Computed values

tetragonal Ti3Co2Cu (#123) / optPBE-vdW (remark: doubtful) / cell volume V 82.15 Å³ / number of atoms in the cell 6
Rb3Ac3ZrO8 (R-3m) / r²SCAN / cell volume V (hexagonal axes, 45 atoms) 948.6 Å³
trigonal IrC6N6H3 (#162) / GGA-PBEsol / cell volume V (16 atoms) 222.7 Å³ / volume per atom 13.92 Å³
hexagonal TbSm2Ni12Zn3 (#191) / GGA-PBE / cell volume V 256.7 Å³ / number of atoms in the cell 18
orthorhombic Ba2AgO4 (#69) / GGA-PBEsol / cell volume V 439.7 Å³ / number of formula units Z 4
tetragonal IrAu8 (#139) / r²SCAN / cell volume V (18 atoms) 307.9 Å³
zinc-blende BeSe (F-43m) / GGA-PBE / cell volume V (8 atoms) 138.4 Å³
orthorhombic Hf2Co3Si4 (#64) / r²SCAN / cell volume V 469.1 Å³ / number of formula units Z 4